formula	symmetry	functional	phonon-limited resistivity at 300 K along the best direction in r2SCAN, with any correction for spin-orbit coupling [μΩ cm]
YPd3S4	Pm-3n	r2SCAN meta-GGA	92.17
Ti2AlC MAX phase	P63/mmc	r2SCAN meta-GGA	8.37
Ti4Al2CO	P-3m1	r2SCAN meta-GGA	27.07
C16 Zr2Ni	-	r2SCAN meta-GGA	78.11